First-principles data

- ZrPd5Al (space group P4/mmm): DFT-r2SCAN energy above hull 38 meV/atom, cohesive energy 5.06 eV/atom, states at Fermi level 0.16 per eV per atom, unenhanced Sommerfeld coefficient 2.73 mJ/(mol K²), density 9.63 g/cm³
- Zr7Co2Rh2 (space group Imm2): DFT-r2SCAN energy above hull 113 meV/atom, cohesive energy 5.79 eV/atom, states at Fermi level 0.81 per eV per atom, unenhanced Sommerfeld coefficient 21.1 mJ/(mol K²), density 7.64 g/cm³
- CoCuSe4 (space group P2_1/c, no. 14): DFT-r2SCAN energy above hull 18 meV/atom, cohesive energy 3.35 eV/atom, states at Fermi level 0.34 per eV per atom, unenhanced Sommerfeld coefficient 4.86 mJ/(mol K²), density 6.77 g/cm³
- Li7Mg2 (space group P-31m, no. 162): r2SCAN, harmonic, at constant volume harmonic heat capacity at 298 K by r2SCAN 202.5 J/(mol K)
- F5GaMg (space group P2_12_12_1, no. 19): DFT-r2SCAN isochoric heat capacity (50 K) 18.2 J/(mol K), isochoric heat capacity (100 K) 58.8 J/(mol K), isochoric heat capacity (200 K) 115.5 J/(mol K), isochoric heat capacity (298 K) 141.4 J/(mol K), isochoric heat capacity (600 K) 164.5 J/(mol K), isochoric heat capacity (1000 K) 170.8 J/(mol K)
- NiPd5(101) (space group P4/mmm, no. 123), thickness t = 7.9 Å: PBEsol+DMFT electronic heat capacity coefficient γ 45.042 mJ/(mol K²)
- Ag2CdSnTe4 (space group I-4, no. 82): r2SCAN+rVV10, harmonic ratio of the lowest phonon gap's upper edge to its lower (1 if there is no gap) by r2SCAN 1.06, zero-point energy by r2SCAN 18.7 meV per atom, vibrational entropy at 298 K by r2SCAN 387.2 J/(mol K)
- PtSn2 with Fe on 1 of 7 Pt sites and Al on 6 of 14 Sn sites: DFT-r2SCAN (remark: it fails the test of stability) volume change on forming from the elements -0.07 %, heat of formation -0.6029 eV/atom, energy above competing phases 0.0657 eV/atom
- CaSc3Se4 (space group Cmmm, no. 65): DFT-r2SCAN energy above hull 60 meV/atom, cohesive energy 4.93 eV/atom, states at Fermi level 0.59 per eV per atom, unenhanced Sommerfeld coefficient 11.12 mJ/(mol K²), density 4.73 g/cm³
- Cu2Mg3Y (space group P6_3/mmc, no. 194): DFT-r2SCAN energy above hull 74 meV/atom, cohesive energy 2.93 eV/atom, states at Fermi level 0.63 per eV per atom, unenhanced Sommerfeld coefficient 8.88 mJ/(mol K²), density 4.11 g/cm³
- Ti3Au5 (space group P4/mmm), +1.5% shear strain between [001] and [100]: PBEsol+DMFT electronic heat capacity coefficient γ 26.496 mJ/(mol K²)
- Co5Hf6Pt (space group Cmmm, no. 65): DFT-r2SCAN energy above hull 40 meV/atom, cohesive energy 6.13 eV/atom, states at Fermi level 0.49 per eV per atom, unenhanced Sommerfeld coefficient 13.9 mJ/(mol K²), density 13.18 g/cm³, formation energy with spin-orbit coupling -0.517 eV/atom